Simulation summary

RbCuBr3Cl [C2]
functional: r2SCAN+rVV10
density: 4.01 g/cm³
energy above competing phases: 59 meV/atom
cohesive energy: 2.74 eV/atom

Na4CrSe2Br3 [R-3m]
functional: r2SCAN+rVV10
density: 3.92 g/cm³
energy above competing phases: 30 meV/atom
cohesive energy: 3.30 eV/atom

L12 VPt3
functional: DFT (PBE)
density: 17.55 g/cm³
energy above competing phases: 21 meV/atom
cohesive energy: 5.94 eV/atom
states at Fermi level: 1.15 per eV per atom

Ba2GaSbO6 [Fm-3m]
functional: r2SCAN+rVV10
density: 7.20 g/cm³
energy above competing phases: -53 meV/atom
cohesive energy: 5.25 eV/atom

rock-salt InSe [Fm-3m]
functional: r2SCAN meta-GGA
density: 6.39 g/cm³
cohesive energy: 3.01 eV/atom
states at Fermi level: 0.51 per eV per atom
experiment: InSe (rhombohedral, R3m): density = 5.59 g/cm³

Li2LuPd2 [I4/mmm]
functional: r2SCAN meta-GGA
density: 7.69 g/cm³
energy above competing phases: 68 meV/atom
cohesive energy: 3.67 eV/atom
states at Fermi level: 0.32 per eV per atom

Tl2NiMnCl6 [P4/mmm]
functional: r2SCAN+U
density: 5.07 g/cm³
energy above competing phases: 28 meV/atom

CrThS3 [Pnma]
functional: r2SCAN meta-GGA
density: 6.07 g/cm³
energy above competing phases: -8 meV/atom
cohesive energy: 5.41 eV/atom